DFT results

## LaBiOS2 (space group P21/m)
the RPA on parting layers (on PBEsol's orbitals, with r²SCAN+D4's spacing and relaxation) results
exfoliation energy by the RPA: 32.3 meV/Å²

## NbS4Sb (space group Cmm2)
the RPA on parting layers (on PBEsol's orbitals, with r²SCAN+rVV10's spacing and relaxation) results
exfoliation energy by the RPA: 19.2 meV/Å²